Computed values

* tetragonal ordered Sn₀.₁Ge₀.₃Si₀.₆ (I-4m2): optB88-vdW effective mass of electrons 0.28 m₀
* KH3As4O12 (P1): DFT (r2SCAN) effective mass of electrons 0.57 m₀
* beta-OPb (Pbcm): rev-vdW-DF2 effective mass of electrons 0.33 m₀
* monoclinic Br₄O₃Pa₂ (C2/m): r²SCAN+rVV10 effective mass of electrons 20.00 m₀
* hexagonal La₃BeCrS₇ (lanthanum beryllium chromium sulfide) (P6₃): DFT (r2SCAN) effective mass of electrons 4.80 m₀
* monoclinic AgZnInTe₃ (silver zinc indium telluride) (Cm): HSE06 with spin-orbit coupling where it matters, over all directions effective mass of electrons 0.10 m₀
* tetragonal SiTe₂ (I4/mcm): HSE06+D3 effective mass of electrons 0.41 m₀
* triclinic Gd₆IrCl₁₀ (gadolinium iridium chloride) (P-1): r²SCAN+rVV10 effective mass of electrons 11.00 m₀
* trigonal Br₂Cl₃Cs₂F (P3m1): DFT (r2SCAN) effective mass of electrons 1.31 m₀
* monoclinic K₂U₂MoO₁₀ (potassium uranium molybdenum oxide) (P2₁/c): DFT (r2SCAN) effective mass of electrons 27.00 m₀
* trigonal As₂NiO₆ (P-31m): r²SCAN+U effective mass of electrons 0.35 m₀
* orthorhombic KInF₄ (potassium indium fluoride) (Pnma): DFT (r2SCAN) effective mass of electrons 0.64 m₀
* tetragonal CaCl₂Cs₂I₂ (I4/mmm): DFT (r2SCAN) effective mass of electrons 0.84 m₀
* rhombohedral ScCd₂BiO₆ (scandium cadmium bismuth oxide) (R3): DFT-LDA effective mass of electrons 0.24 m₀
* Mg3CoO4 (Cmmm): r²SCAN+U effective mass of electrons 17.00 m₀
* tetragonal Ba₂KOSb (P4/mmm): DFT (PBEsol) (remark: doubtful: the gap is so narrow that the bands may be inverted) effective mass of electrons 0.08 m₀
* C6H6 (Pbca): r²SCAN+rVV10 effective mass of electrons 2.10 m₀
* rhombohedral InAlO₃ (indium aluminum oxide) (R3m): DFT (r2SCAN) effective mass of electrons 0.29 m₀
* orthorhombic FSSb (Pnma): r²SCAN+rVV10 effective mass of electrons 0.35 m₀
* triclinic C₁₄H₁₁N₂NdO₁₁ (P-1): r²SCAN+rVV10 effective mass of electrons 6.60 m₀
* rhombohedral B₃Ba₃O₉V (R-3): r²SCAN+U effective mass of electrons 9.10 m₀
* rhombohedral C₂Na₂O₆Sr (R-3): DFT (r2SCAN) effective mass of electrons 0.63 m₀
* trigonal InAlVF₆ (indium aluminum vanadium fluoride) (P312): r²SCAN+U effective mass of electrons 0.94 m₀
* orthorhombic LiV₂O₅ (lithium vanadium oxide) (Pmn2₁): r²SCAN+U effective mass of electrons 19.00 m₀